Calculated properties

At the rev-vdW-DF2 level, Hf2Si4C3Ge3 (space group P3m1, no. 156) shows a unit cell volume (Z = 1) of 194.8 Å³. According to r2SCAN+rVV10, Pt2GeSiTe2 (space group P21, no. 4) has a unit cell volume (12 atoms) of 242.4 Å³. According to DFT-r2SCAN, Ga4InAlAg2La2 (space group Pmm2, no. 25) has a unit cell volume of 214.6 Å³ and a number of formula units Z of 1. According to PET-OMat-S (machine-learned potential), Al3Ag5 (space group C2/m, no. 12) has a unit cell volume (16 atoms) of 271.0 Å³ and a volume per atom of 16.94 Å³.